non-crystalline Al0.63P0.3Si0.07Ox by r2SCAN with HSE06's shift (remark: a learned potential made the glass) -> computed Tauc gap energy E_T 6.591 eV, index of refraction (n) for 633 nm light 1.588
C20H20N2O8Zn (space group #2) by r2SCAN+rVV10 shifted to the HSE06 gap -> computed absorption onset relative to the band gap 1.07 eV, direct optical absorption onset E_onset at 10 μm⁻¹ 4.40 eV, optical absorption coefficient for vertical transitions at a wavelength of 589 nm 0.00 per μm, η_max of an ideal 0.5 μm thick solar cell (direct transitions only) 2.1 %
NiSbSe4 (space group #10) by r2SCAN+rVV10 -> mean atomic volume 22.9 Å^3/atom
Ba3InN (space group #38), temperature: 300 by r2SCAN (remark: without scattering by electrons or spins; metallic, and in good metals electrons carry most of the heat; the lattice part leaves out scattering by electrons, so may be too high) -> max. principal κ_L (300 K, BTE, r2SCAN) 1.12 W m-1 K-1, mean κ_lat at 300 K with no phonon–isotope scattering (r2SCAN phonon BTE) 1.00 W m-1 K-1, κ_lat along the a axis at 300 K from the phonon Boltzmann equation in r2SCAN 1.12 W m-1 K-1, lattice thermal cond. κ_latt ∥ b (T = 300 K, r2SCAN, Boltzmann eq.) 0.94 W m-1 K-1, κ_L along c at 300 K (r2SCAN-BTE) 0.92 W m-1 K-1
F2Li5O8P2V (space group #14) by r2SCAN+U -> elastic constant C44 42.6 GPa, elastic constant C55 59.6 GPa, elastic constant C66 52.0 GPa, elastic constant C15 -3.2 GPa, elastic constant C25 2.2 GPa, elastic constant C35 3.7 GPa
Al5Sb3Te3 (space group #25), +0.5% (001) biaxial strain by HSE06 -> a-axis lattice constant 4.312 angstrom, b 12.94 angstrom, c lattice constant 6.135 angstrom, ρ 4.284 g/cm3, average nearest-neighbor distance 2.628 angstrom, d_min(Te–first shell) 2.559 angstrom
amorphous Nb61La17Ti12Si10 oxide by r2SCAN+rVV10 (remark: a learned potential made the glass) -> mass density 4.600 g/cm3, Young's modulus E 79.2 GPa, mean cationic coordination number ⟨CN⟩ 5.83, average bond distance 2.070 angstrom, per-atom formation energy -3.07 eV atom⁻¹
stannite CuZn2GaSe4 (space group I-42m), at 300 K by r2SCAN -> lattice thermal conductivity 9.4 W m-1 K-1, k_L (no isotope scattering) 9.6 W m-1 K-1, phonon thermal conductivity κ_ph in grains of size 100 nm 4.2 W m-1 K-1, thermal diffusivity α (lattice only) 5.3 mm²/s, heat capacity at constant volume (C_v) 1.76 MJ/(m³ K), specific-heat-weighted anharmonic phonon linewidth in percent of frequency 1.4
GdPdSb (space group #216) by r2SCAN -> largest local magnetic moment (spin contribution) 6.821 μB
FeGeMn2 (space group #123) by r2SCAN -> mean atomic volume 13.1 Å^3/atom
PdAs2 (space group Pa-3) by r2SCAN+rVV10 -> computed bandgap energy 0.00 eV
BiGaNb2Rh2 (space group #122) by r2SCAN -> modulus of the bismuth nuclear quadrupole coupling e²Qq/h 52.7 MHz, max. NQR freq. (Bi) 8.79 MHz
Cd3Mg2Se5 (100) surface (space group #119) by r2SCAN+rVV10 -> surface energy 0.54 J m-2
MgNiPd2 (space group #123), double counting: fixed, bands: r2scan, kelvin: 600 by r2SCAN+DMFT at 600 K with a fixed double counting -> proportion of states on the magnetic ions at the poorer edge of the DMFT band gap, defined as 0 if the gap is absent or set by a broad band 0.00 %
Hf2Sc6Y (space group #187) by r2SCAN -> computed bandgap energy 0.00 eV
IrMg3O6 (space group #148), temperature: 300 by HSE06 (remark: without scattering by spins) -> largest principal value of the lattice thermal conductivity tensor at 300 K (HSE06, phonon BTE) 4.38 W m-1 K-1, orientation-averaged phonon thermal conductivity at 300 K excluding phonon-isotope scattering (BTE with the HSE06 hybrid functional) 4.32 W m-1 K-1, lattice contribution to the a-axis thermal conductivity at 300 K (HSE06 + BTE) 4.38 W m-1 K-1, lattice thermal conductivity along the b axis at 300 K from the Boltzmann transport equation with HSE06 4.38 W m-1 K-1, lattice part of the thermal conductivity parallel to c at 300 K (Boltzmann transport theory, HSE06 hybrid DFT) 4.16 W m-1 K-1